DFT results

tetragonal Sc$_7$Pd$_3$H$_8$ (P4/mmm), reaction: release_H2 by the RPA on a reaction (on r²SCAN's orbitals, with some energies from r²SCAN) (remark: with the correction of another form of a product) -> reaction energy for H$_2$ release in the random phase approximation 1.92 eV per molecule